Simulation summary

La3NiWO6S3 (space group P63/m) by DFT-r2SCAN => magnitude of ms(Ni) with SOC 0.69 μB, net spin magnetisation including spin-orbit coupling 1.00 μB per formula unit
V2AuN (space group R-3m) by DFT-r2SCAN => magnitude of ms(V) with SOC 0.79 μB
Hf4Co3Rh (space group R-3m) by DFT-r2SCAN => magnitude of ms(Co) with SOC 1.53 μB, magnitude of ms(Rh) with SOC 0.33 μB, net spin magnetisation including spin-orbit coupling 3.82 μB per formula unit
CoIr4 (space group R-3m) by DFT-r2SCAN => magnitude of ms(Co) with SOC 1.97 μB, magnitude of ms(Ir) with SOC 0.11 μB, net spin magnetisation including spin-orbit coupling 2.05 μB per formula unit
NaAg2PuBr6 (space group R-3) by r2SCAN+rVV10 => magnitude of ms(Pu) with SOC 4.64 μB, net spin magnetisation including spin-orbit coupling 4.86 μB per formula unit
pyrite-type manganese ditelluride (space group Pa-3) by r2SCAN+rVV10 => magnitude of ms(Mn) with SOC 4.35 μB
Bi2CoSbO8 (space group Cmmm) by r2SCAN+U => magnitude of ms(Co) with SOC 2.57 μB
CaIrAsO6 (space group P-31c) by DFT-r2SCAN => magnitude of ms(Ir) with SOC 0.76 μB
Sr3PbNiO6 (space group R-3c) by r2SCAN+U => magnitude of ms(Ni) with SOC 1.66 μB
YAgPuS4 (space group Imma) by r2SCAN+rVV10 => magnitude of ms(Pu) with SOC 3.80 μB
RaFe2P2 (space group I4/mmm) by DFT-r2SCAN => magnitude of ms(Fe) with SOC 2.62 μB
Cu3FeCmTi3O12 (space group R-3) by r2SCAN+U => magnitude of ms(Cu) with SOC 0.64 μB, magnitude of ms(Fe) with SOC 3.99 μB, absolute local spin moment on curium including SOC 6.42 μB, net spin magnetisation including spin-orbit coupling 8.83 μB per formula unit
Tl2Pu2HfSe6 (space group C2/m) by r2SCAN+rVV10 => magnitude of ms(Pu) with SOC 4.62 μB, net spin magnetisation including spin-orbit coupling 9.70 μB per formula unit
PuAgSn (space group P63/mmc) by DFT-r2SCAN => magnitude of ms(Pu) with SOC 5.09 μB, net spin magnetisation including spin-orbit coupling 5.56 μB per formula unit
Ti3Nb3Bi2 (space group R32) by DFT-r2SCAN => magnitude of ms(Ti) with SOC 0.38 μB, net spin magnetisation including spin-orbit coupling 1.64 μB per formula unit
Sr4Cu2WMoO12 (space group P4/m) by r2SCAN+U => magnitude of ms(Cu) with SOC 0.72 μB
MgHgF6 (space group R-3) by DFT-r2SCAN => magnitude of ms(Hg) with SOC 0.60 μB, magnitude of ms(F) with SOC 0.22 μB, net spin magnetisation including spin-orbit coupling 1.96 μB per formula unit
CeAm5N6 (space group C2/m) by DFT-r2SCAN => magnitude of ms(Ce) with SOC 0.47 μB, magnitude of ms(Am) with SOC 5.41 μB, magnitude of ms(N) with SOC 0.27 μB, net spin magnetisation including spin-orbit coupling 30.16 μB per formula unit
La2RuPt3As4 (space group P-4m2) by DFT-r2SCAN => magnitude of ms(Ru) with SOC 0.69 μB
NaRa3RuO6 (space group R-3c) by DFT-r2SCAN => magnitude of ms(Ru) with SOC 1.59 μB
PbFe2(P2O7)2 (space group P-1) by r2SCAN+U => magnitude of ms(Fe) with SOC 4.05 μB
CuAu2F8 (space group P-1) by r2SCAN+U+rVV10 => magnitude of ms(Cu) with SOC 0.80 μB
Sr2InNpS6 (space group P21/c) by r2SCAN+rVV10 => magnitude of ms(Np) with SOC 2.14 μB, net spin magnetisation including spin-orbit coupling 1.90 μB per formula unit
YScCmSbO7 (space group Imma) by DFT-r2SCAN => absolute local spin moment on curium including SOC 6.22 μB